Computed values

LDA predicts that NpIr2Si2 (neptunium iridium silicide) (space group P4/nmm) (remark: not the ground state) has a magnetic moment of 3.43 μB per formula unit.
r2SCAN gives SrP3 (strontium phosphide) (space group C2/m) a magnetic moment of 0.00 μB per formula unit.
r2SCAN gives Ti7Sn3H2 (titanium tin hydride) (space group Cmmm) (remark: the magnetic order is undecided) a magnetic moment of 0.00 μB per formula unit.
r2SCAN predicts that the W-Ir compound W3Ir (space group P63/mmc) has a magnetic moment of 0.00 μB per formula unit.
r2SCAN predicts that the Fe-Pd-Ni compound Fe6PdNi5 (space group Cmmm) has a magnetic moment of 21.08 μB per formula unit.
optB88-vdW predicts that defect chalcopyrite zinc indium telluride has a magnetic moment of 0.00 μB per formula unit.
HSE06 gives the Co-Ni-Zn compound CoNi2Zn (space group R-3m) (remark: another spin order may be lower) a magnetic moment of 3.41 μB per formula unit.
r²SCAN+rVV10 predicts that Br1 Ge1 H1 O1 (space group P-1) has a magnetic moment of 0.00 μB per formula unit.
PBEsol+SOC gives Fe3CoS6 (space group R-3) (remark: another spin order may be lower) a magnetic moment of 2.63 μB per formula unit.
r2SCAN predicts that the Pd-Bi compound PdBi (space group P63/mmc) has a magnetic moment of 0.00 μB per formula unit.
r²SCAN+rVV10 gives beta-zirconium chloronitride a magnetic moment of 0.00 μB per formula unit.
r²SCAN+U gives KVCl3 (potassium vanadium chloride) (space group P-1) a magnetic moment of 0.00 μB per formula unit.